Simulation summary

[r²SCAN] Th3RuPt2Al3 in P-62m: cell volume (9 atoms) = 189.4 Å³
[HSE] Zr-Ta-Rh compound ZrTaRh2 in P4/mmm: volume of the conventional unit cell (Z = 1) = 67.39 Å³
[r²SCAN] Al6PSb5 in Pmm2: unit-cell volume (12 atoms) = 333.3 Å³
[r²SCAN+rVV10] Ba6HfO8 (barium hafnium oxide) in Fm-3m: unit-cell volume (60 atoms) = 1231 Å³
[HSE] TaGe2 (tantalum germanide) in Pnma: cell volume V = 201.1 Å³, number of formula units Z = 4
[LDA] InGaO2 (indium gallium oxide) in R3m: unit cell volume (hexagonal axes) = 183.7 Å³, number of formula units Z = 3
[r²SCAN] black dioptase (CuSiO3) in R-3: unit cell volume (hexagonal axes, Z = 18) = 1400 Å³
[r²SCAN] YFeSi in Pnma: cell volume V = 216.1 Å³, number of formula units Z = 4, volume per atom = 18.01 Å³
[GGA-PBE] Sr2VTaO6 in P4/mmm: unit cell volume (10 atoms) = 127.9 Å³, volume per atom = 12.79 Å³
[r²SCAN] Cd2ZnO3 in Cc: volume of the unit cell (24 atoms) = 350.3 Å³, volume per atom = 14.60 Å³
[GGA-PBEsol] Au2GeO3 in Cc: cell volume V (Z = 4) = 360.6 Å³
[r²SCAN+rVV10] C9H10Br2N2O3 in P-1: cell volume V (Z = 2) = 567.8 Å³
[HSE] TlBiTe2 (thallium bismuth telluride) in R-3m: unit cell volume (hexagonal axes) = 426.4 Å³, number of atoms in the cell = 12
[PET-OMat-S (machine-learned potential)] HfWN2 in P3m1: unit cell volume = 53.85 Å³, number of formula units Z = 1
[GGA-PBEsol] Cs2TlScCl6 (cesium thallium scandium chloride) in P4/mmm: volume of the conventional unit cell (10 atoms) = 323.9 Å³
[HSE] SrZrSO6 in P312: volume of the conventional unit cell = 117.2 Å³, number of formula units Z = 1
[r²SCAN+rVV10] La12CoNi9Ir2Al12 in Pm: volume of the unit cell (Z = 1) = 716.4 Å³, volume per atom = 19.90 Å³
[GGA-PBE] MnGeS2 in C2/m: unit-cell volume (Z = 2) = 148.9 Å³, volume per atom = 18.62 Å³
[r²SCAN+rVV10] LiMgScTe3 (lithium magnesium scandium telluride) in P6_322: unit cell volume = 305.3 Å³, number of formula units Z = 2, volume per atom = 25.44 Å³
[GAM] Sn3Pb2SeTe4 in C2/m: cell volume V = 721.3 Å³, number of atoms in the cell = 20, volume per atom = 36.06 Å³
[r²SCAN] ZrRuRh2B (zirconium ruthenium rhodium boride) in P4/mmm: unit cell volume = 69.20 Å³, number of formula units Z = 1, volume per atom = 13.84 Å³
[r²SCAN+D4] C15 LuRh2 in Fd-3m: cell volume = 404.2 Å³, number of formula units Z = 8
[PET-OMat-S (machine-learned potential)] Pb4CdTe5 (lead cadmium telluride) in Immm: cell volume V (Z = 2) = 682.8 Å³, volume per atom = 34.14 Å³
[PET-OMAD-S (machine-learned potential)] Ga4NPAs2 in P-4m2: unit-cell volume (Z = 1) = 149.9 Å³, volume per atom = 18.74 Å³
[GGA-PBEsol] TiZn2Ge (titanium zinc germanide) in P4/mmm: unit-cell volume (4 atoms) = 57.69 Å³
[LDA] B1 AlN: unit-cell volume = 64.17 Å³, number of atoms in the cell = 8, volume per atom = 8.021 Å³
[rigid-ion Morse (force field)] Mg6GeO8 in Fm-3m: volume of the unit cell (60 atoms) = 608.9 Å³, volume per atom = 10.15 Å³
[r²SCANh] double perovskite Ca2NiOsO6: conventional cell volume = 224.8 Å³, number of formula units Z = 2
[MACE-MPA-0 (machine-learned potential)] TiNbVN3 (titanium niobium vanadium nitride) in C2: volume of the conventional unit cell = 116.3 Å³, number of formula units Z = 2
[r²SCAN+rVV10] Na2Ba2Te3 in I213: cell volume V = 1036 Å³, number of atoms in the cell = 28
[MACE-MPA-0 (machine-learned potential)] CrFe3Te4 (chromium iron telluride) in P-43m: cell volume (Z = 1) = 194.3 Å³
[r²SCAN] La2Sc8AlInN12 in C2/m: cell volume V = 603.5 Å³, number of formula units Z = 2